Computed values

CuFeS2 in P1 was studied in r2SCAN, where its volume of the unit cell (20 atoms) equals 362.0 Å³.
Hf8FeCoZn2 in I4/mmm was studied in GAM, where its volume of the unit cell (Z = 2) equals 457.0 Å³ and its volume per atom equals 19.04 Å³.
Within PBEsol, Cs2RbNi3H9 in R-3m is found to have a volume of the unit cell (hexagonal axes) of 562.5 Å³ and a number of atoms in the cell of 45.
orthorhombic Li3Au3GeBi2 in Imm2, no. 44 was studied in r2SCAN, where its volume of the unit cell equals 382.3 Å³ and its number of formula units Z equals 2.